| crystal | symmetry | system | theory | result |
|---|---|---|---|---|
| Al6Ba3O16Si2 | P1, triclinic | - | HSE06 | lattice thermal conductivity along the most conductive direction at 300 K from the Boltzmann transport equation with HSE06 2.06 W/m-K |
| As2GaSi5SrZn | P-3m1, trigonal | temperature: 300 | HSE06 | lattice thermal conductivity along the most conductive direction at 300 K from the Boltzmann transport equation with HSE06 16.96 W/m-K; directionally averaged lattice thermal conductivity κL of the isotopically pure crystal at 300 K from the HSE06 phonon BTE 12.95 W/m-K; relative contribution of four-phonon processes to the scattering of heat-carrying modes at 300 K, from the Boltzmann transport equation with HSE06 11.1 %; Λ at κ_cum/κL = 0.5 (HSE06 phonon BTE, 300 K) 31.7 nm; lattice thermal conductivity along the a axis at 300 K from the Boltzmann transport equation with HSE06 16.96 W/m-K; lattice thermal conductivity along the b axis at 300 K from the Boltzmann transport equation with HSE06 16.96 W/m-K |
| GeK2S4Zn | I-42m, tetragonal | temperature: 300 | HSE06 | lattice thermal conductivity along the most conductive direction at 300 K from the Boltzmann transport equation with HSE06 4.00 W/m-K; directionally averaged lattice thermal conductivity κL of the isotopically pure crystal at 300 K from the HSE06 phonon BTE 1.99 W/m-K; relative contribution of four-phonon processes to the scattering of heat-carrying modes at 300 K, from the Boltzmann transport equation with HSE06 21.1 %; Λ at κ_cum/κL = 0.5 (HSE06 phonon BTE, 300 K) 8.7 nm; lattice thermal conductivity along the a axis at 300 K from the Boltzmann transport equation with HSE06 0.94 W/m-K; lattice thermal conductivity along the b axis at 300 K from the Boltzmann transport equation with HSE06 0.94 W/m-K |
| lithium zirconium nitride LiZr2N3 | Cmcm, orthorhombic | - | HSE06 | lattice thermal conductivity along the most conductive direction at 300 K from the Boltzmann transport equation with HSE06 20.99 W/m-K |